Calculated properties

La6Co2Ga (Immm) (double counting: fixed, kelvin: 600, wavelength: 555) was studied in r²SCAN+DMFT at 600 K with a fixed double counting, where its paramagnet's gap in DMFT's optics equals 0.0 eV, its reflectance at 555 nm by DMFT equals 62 %, its absorption coefficient at 555 nm by DMFT equals 87.2 per μm, its weight of the conductivity under 0.5 eV by DMFT, as a share of the bands' equals 100 %, its solar absorptance of a metal's flat surface by DMFT equals 37 % and its daylight transmittance of a metal's 10 nm film by DMFT equals 19 %.